Crystal & Space group & Case & Theory & Remark & Result \\
\hline
Al2BP3 & No. 156 & uniaxial strain ε = +2% along [0001] & EV93 & - & computed band-gap energy 1.4 eV \\
YMg11Cu & No. 12 & - & DFT (r2SCAN) & - & volume 22 Å^3/atom \\
NaInBr4 & No. 19 & - & r²SCAN+rVV10 & - & specific isochoric heat capacity cv at T = 298 K 0.317 J g⁻¹ K⁻¹ \\
Mg2ScCr3S8 & No. 166 & 300 K & DFT (r2SCAN) & - & 50% quantile of the κL-weighted phonon frequency distribution 57 cm⁻¹; 90% quantile of the κL-weighted phonon frequency distribution 151 cm⁻¹ \\
ScTaFeRu & P4mm & - & DFT (r2SCAN) & - & Drude plasma frequency 3.44 eV; vF,rms 4.92 ×10⁵ m/s; figure of merit ρ0λ 21.5 ×10⁻¹⁶ Ω m²; smallest principal plasma frequency 2.88 eV; max. plasma freq. 3.69 eV; ρ0λ along the best axis 18.7 ×10⁻¹⁶ Ω m² \\
Sc3O2N & Immm & - & DFT (r2SCAN) & - & ε″ (interband, 0.5 eV) 18; ε″ (interband, 0.75 eV) 5.7; ε″ (interband, 1 eV) 15; ε″ (interband, 1.25 eV) 5.2; ε″ (interband, 1.5 eV) 2.7; ε″ (interband, 2 eV) 1.3 \\
AuInS & No. 14 & 600 K & DFT (r2SCAN) & - & median free path of the heat carriers 45 nm; median velocity of the phonons responsible for heat conduction 1.6 km/s; median lifetime of heat-carrying phonons 24 ps \\
CaIn2TiO6 & R3 & at 9 GPa & DFT (PBEsol) & without LO-TO splitting & highest optical phonon frequency at Γ 672 cm⁻¹ \\
FeCo4 & No. 166 & - & DFT (r2SCAN) & - & shortest Fe–Co bond length 2.41 Å; minimum Co–Co interatomic distance 2.42 Å \\
Ti6Cr6Ge3SiSb2 & No. 174 & - & DFT (r2SCAN) & - & bulk modulus K 117 GPa \\
CsLiHgTe2 & No. 67 & - & PBEsol+D3(BJ) & doubtful: it includes the strain energy of another functional's geometry & ΔHf -0.7 eV atom⁻¹ \\
orthorhombic MnNiGe & - & - & DFT (r2SCAN) & - & volume 13 Å^3/atom \\
Si & No. 221 & - & DFT (r2SCAN) & - & D(E) averaged from about 0.2 eV below to about 0.2 eV above EF 0.399 states/eV per atom; ⟨vF⟩ 13.69 10⁵ m/s \\
gamma-Y2Si2O7 & P21/c & Cr on Y's site & hybrid DFT (HSE06) & - & trap level Et − Ev (0/+) 0.87 eV; trap depth Ec − Et (0/+) 5.86 eV; trap level Et − Ev (-/0) 4.11 eV; trap depth Ec − Et (-/0) 2.62 eV \\
Na3GaS3 & No. 14 & - & DFT (r2SCAN) & - & electron density-of-states effective mass 0.31 m0; effective DOS Nc (T = 300 K) 4.4e+18 cm^-3; energy distance from the lowest conduction band to the next 0.68 eV; hole effective mass 3.4 m0; valence-band density-of-states effective mass 4.9 m0; effective density of states in the valence band at 300 K 2.7e+20 cm^-3 \\
L12 VIr3(110)/rutile IrO2(100) junction & - & - & r²SCAN+rVV10 & - & work of separation W_sep 3.69 J/m^2; minimum interfacial distance 1.80 Å; work function difference (VIr3 minus IrO2) -1.85 eV \\
AgRhSnS4 & No. 74 & - & DFT (r2SCAN) & - & first moment of the normalized silver partial phonon density of states 84 cm⁻¹; first moment of the normalized rhodium partial phonon density of states 196 cm⁻¹; first moment of the normalized tin partial phonon density of states 141 cm⁻¹; first moment of the normalized sulfur partial phonon density of states 279 cm⁻¹ \\
ZrSeHI & - & 2D sheet, 180°-twisted bilayer, Se-on-H stacking & HSEsol & doubtful & E_vac − E_VBM 3.3 eV \\
LaZn2P2 & No. 139 & keeping the LaCu2P2 lattice & DFT (PBEsol) & - & wavenumber of the lowest-lying optical phonon at the Brillouin zone centre (negative if imaginary) 113.3 cm⁻¹ \\
Y2ScSi2 & No. 62 & - & DFT (r2SCAN) & - & bulk modulus K 75 GPa \\
Ba2Ru7O18 & No. 2 & - & DFT (r2SCAN) & without LO-TO splitting & highest optical phonon frequency at Γ 757 cm⁻¹ \\
Ba6Au3Sb & P21/m & - & DFT (r2SCAN) & - & barium 5p occupation number per atom 6.0; occupied Ba 5p band centre relative to EF -14.49 eV; gold 5d occupation number per atom 9.9; occupied Au 5d band centre relative to EF -4.77 eV; antimony 5s occupation number per atom 1.8; occupied Sb 5s band centre relative to EF -8.67 eV \\
ottemannite Sn2S3 & Pnma & - & r²SCAN and r²SCAN+rVV10 & - & highest polar longitudinal optical phonon frequency 321 cm⁻¹ \\
BaFe2AsP & I4mm & - & DFT (r2SCAN) & - & barium 5d density of states at the Fermi energy per eV per barium atom 0.097; iron 3d density of states at the Fermi energy per eV per iron atom 0.14; arsenic 4s density of states at the Fermi energy per eV per arsenic atom 0.006; arsenic 4p density of states at the Fermi energy per eV per arsenic atom 0.047; phosphorus 3p density of states at the Fermi energy per eV per phosphorus atom 0.046 \\
C12H17NO4 & No. 2 & - & r²SCAN+rVV10 & - & computed min. direct gap 2.50 eV \\
MgPdPt4Sb & No. 123 & - & PBEsol + spin-orbit coupling & - & intrinsic resistivity at 300 K 14 μΩ cm \\
Mn3Fe & P4/mmm & (211) surface & DFT (r2SCAN) & - & E_vac − EF 4.3 eV \\
PdSnS3 & No. 12 & - & r²SCAN and r²SCAN+rVV10 & - & highest polar longitudinal optical phonon frequency 386 cm⁻¹ \\
ZrIn2(0 0 1) surface & No. 141 & In termination above Zr & DFT (r2SCAN) & - & outward shift δz of outer In atoms with respect to mid-slab 0.13 Å \\
Mg2AuGa8 & No. 123 & - & DFT (r2SCAN) & - & bulk modulus K 62 GPa \\
LuNpPO & Pmc21 & - & hybrid DFT (HSE06) & - & computed band-gap energy 0.0 eV \\
Ba8RhAg2Au & No. 10 & - & DFT (r2SCAN) & - & ΔHf -0.3 eV atom⁻¹ \\